Computed values

Task: estimate the PET-MAD-S 1.6 (machine-learned potential) result for F6Fr2Hf in P-3m1.
Answer: frequency of the lowest Γ-point optical mode (negative values denote imaginary frequencies) 46.38 cm⁻¹

Task: estimate the r²SCAN+rVV10 result for RuAl(110) on ZrO2(001) (tetragonal zirconia structure) (remark: this method failed a lab check: a work of adhesion's change between two substrates).
Answer: W_sep 1.58 J/m², Wad (capped at 2γ_metal) 1.58 J/m² and θc 115 degrees

Q: What does r²SCAN give for CGe3Tm5 in P6_3/mcm?
A: The real relative permittivity (n² − k²) at 633 nm is 6.5 and the optical dielectric constant (imaginary part, 633 nm) is 12.

Task: estimate the r²SCAN+rVV10 with HSE06 band edges result for SnS monolayer/Au(110) (remark: this method failed a lab check: a barrier's change between two contacts, against spectra).
Answer: n-type Schottky barrier height 0.936 eV and p-type Schottky barrier height 1.20 eV